Calculated properties

Q: What does PBEsol give for TaPd₂Cu (P4/mmm, #123)?
A: The conventional cell volume (Z = 1) is 57.75 Å³ and the volume per atom is 14.44 Å³.